Computed values

* monoclinic HgCN₂ in P2₁/c: r2SCAN+D4 static dielectric constant 11
* tetragonal ZrNbCN in I4₁md: PET-OMat-S (machine-learned potential) lowest optical phonon at the zone centre (negative if imaginary) 132.2 cm⁻¹
* Na2Zr2P2O in I4/mmm: r2SCAN+rVV10 net magnetic moment 0.0 μB/atom
* monoclinic calcium cobalt oxide Ca₄Co₄O₉ in P2/m: r2SCAN+U net magnetic moment 0.0 μB/atom
* KZnN in Cmcm: r2SCAN net magnetic moment 0.0 μB/atom
* Ca2CoOsO6 in P21/c: r2SCAN+U density 6.16 g/cm³, energy above competing phases -15 meV/atom, states at Fermi level 0.23 per eV per atom
* triclinic Zn₂P₂Se₆ in P-1: r2SCAN mean electron effective mass 0.40 m_e
* hexagonal tantalum niobium carbide TaNbC₂ in P-6m2: PBEsol resistivity times mean free path, ρλ (mean over directions) 7.107 10⁻¹⁶ Ω m², resistivity times mean free path, ρλ (in the basal plane) 6.224 10⁻¹⁶ Ω m², resistivity times mean free path, ρλ (along c) 9.924 10⁻¹⁶ Ω m², Poisson's ratio (Hill average) 0.316, longitudinal speed of sound in a polycrystal 6.531 km/s, transverse speed of sound in a polycrystal 3.389 km/s
* hexagonal zirconium aluminum carbide ZrAl₂C₂ in P6₃/mmc: r2SCAN formation energy -0.4 eV/atom
* rhombohedral magnesium titanium selenide MgTiSe₃ in R-3: PBE computed smallest direct gap 0.624 eV
* tetragonal rubidium copper manganese sulfide RbCuMnS₂ in I-4m2, -1.5% biaxial strain in the (001) plane: mBJ net magnetic moment 1.0 μB/atom
* cubic CaMgHg₂ intermetallic in Fm-3m: PBEsol phonon-limited resistivity at 300 K along the best direction 11.21 μΩ cm, ratio of the highest to the lowest resistivity by direction 1.00, resistivity at 300 K of a square wire 8 nm wide 19.7 μΩ cm